Formula; Symmetry; System; Functional; Gd IS (vs. SmPd₃ source) [mm/s]; e²qQ for Gd [mm/s]; Electric field gradient Vzz at Gd [×10²¹ V/m²]; Asymmetry parameter η of the Gd EFG tensor
orthorhombic RbGdCdS₃; No. 63; 155Gd Mössbauer spectrum; r²SCAN+rVV10; 0.52; 3.89; 8.83; 0.69
tetragonal GdFeSi; No. 129; 155Gd Mössbauer spectrum; r2SCAN; 0.39; -1.40; -3.18; 0.00